Simulation summary

La2FeRhGe4 [Amm2, #38] was studied in MACE-MPA-0 (machine-learned potential), where its cell volume V (16 atoms) equals 327.3 Å³ and its volume per atom equals 20.46 Å³.
Within PET-OMAD-S (machine-learned potential), InF3 [Pm-3m] is found to have a cell volume V of 71.26 Å³ and a number of atoms in the cell of 4.
Cs2Sb2SeTe3 [P1, #1] was studied in MS0, where its cell volume V (8 atoms) equals 381.6 Å³.
Within r2SCAN, ZnGe [Cmc21, #36] is found to have a cell volume V (Z = 4) of 160.1 Å³.
HfMoN2 [P3m1] was studied in r2SCAN, where its cell volume V equals 131.2 Å³, its number of atoms in the cell equals 12 and its volume per atom equals 10.93 Å³.
Within r2SCAN, NaAgPO4 [Pccm, #49] is found to have a cell volume V (14 atoms) of 210.3 Å³.
GaAlO3 [R-3, #148] was studied in PET-OMat-S (machine-learned potential), where its cell volume V (hexagonal axes, 30 atoms) equals 282.3 Å³.
ZrOS [P3m1, #156] was studied in r2SCAN+D4, where its cell volume V (3 atoms) equals 51.57 Å³.
Ge2ON2 [Cmc21, #36] was studied in r2SCAN, where its cell volume V equals 261.6 Å³ and its number of formula units Z equals 4.
Within r2SCAN+D3(BJ), Cu2MoBr6 [R-3, #148] is found to have a cell volume V (hexagonal axes) of 691.5 Å³, a number of formula units Z of 3 and a volume per atom of 25.61 Å³.
RhTe6Br3 [R-3c] was studied in PBE, where its cell volume V (hexagonal axes, Z = 6) equals 2111 Å³.
Within PBEsol, GeSiC3 [Imm2] is found to have a cell volume V (Z = 4) of 198.2 Å³.
La2Ge2VN5 [C2/c] was studied in r2SCAN, where its cell volume V equals 658.0 Å³ and its number of atoms in the cell equals 40.
SrNiF6 [R-3m, #166] was studied in r2SCAN, where its cell volume V (hexagonal axes) equals 289.7 Å³ and its number of formula units Z equals 3.
Within PBE+D3(BJ), CuPt-ordered In2AsSb [R3m, #160] is found to have a cell volume V (hexagonal axes, 12 atoms) of 381.0 Å³ and a volume per atom of 31.75 Å³.
Within MS2, Y2CuPd [Fm-3m, #225] is found to have a cell volume V (16 atoms) of 334.9 Å³.
Ga2O3 [Pnma, #62] was studied in HSE06, where its cell volume V equals 244.7 Å³ and its number of formula units Z equals 4.
InAg3 [I4/mmm] was studied in optB88-vdW, where its cell volume V (Z = 2) equals 152.0 Å³ and its volume per atom equals 19.00 Å³.
Within HISS, chalcopyrite LiGaSe2 is found to have a cell volume V (16 atoms) of 368.7 Å³ and a volume per atom of 23.04 Å³.
HfWSi [F-43m, #216] was studied in MACE-MPA-0 (machine-learned potential), where its cell volume V (12 atoms) equals 233.5 Å³ and its volume per atom equals 19.46 Å³.
Ca2TiO4 [P4122, #91] was studied in HSE06, where its cell volume V equals 379.4 Å³ and its number of formula units Z equals 4.
ZrTa3W8 [P3m1, #156] was studied in EAM (force field), where its cell volume V equals 215.5 Å³, its number of formula units Z equals 1 and its volume per atom equals 17.95 Å³.
Cs2UTe3 [C2/m] was studied in r2SCAN+rVV10, where its cell volume V equals 1048 Å³, its number of formula units Z equals 4 and its volume per atom equals 43.68 Å³.
Ag2CuVTe4 [P-42m, #111] was studied in LDA, where its cell volume V (8 atoms) equals 215.6 Å³.
Within r2SCAN, Ge5Te6 [R-3m, #166] is found to have a cell volume V (hexagonal axes, 33 atoms) of 917.4 Å³ and a volume per atom of 27.80 Å³.
Within r2SCAN, LaPdBi2 [P4/nmm, #129] is found to have a cell volume V (8 atoms) of 221.0 Å³.
Within r2SCAN, YCoB4 [Cmmm, #65] is found to have a cell volume V of 227.8 Å³ and a number of atoms in the cell of 24.
Sr2HgSbAs [Cmc21] was studied in r2SCAN+rVV10, where its cell volume V (20 atoms) equals 614.0 Å³.
Within SevenNet-0 (machine-learned potential), Na2CN2 [C2/m, #12] (remark: doubtful) is found to have a cell volume V of 135.3 Å³, a number of formula units Z of 2 and a volume per atom of 13.53 Å³.
Ta2O5 [Pmmn, #59] was studied in PET-OMAD-S (machine-learned potential) (remark: doubtful), where its cell volume V equals 192.9 Å³ and its number of atoms in the cell equals 14.
Ti2CoCuAl4 [R-3m, #166] was studied in EAM (force field), where its cell volume V (hexagonal axes, 24 atoms) equals 385.3 Å³.
MnFeSn4 [I422, #97] was studied in r2SCAN, where its cell volume V equals 240.0 Å³ and its number of atoms in the cell equals 12.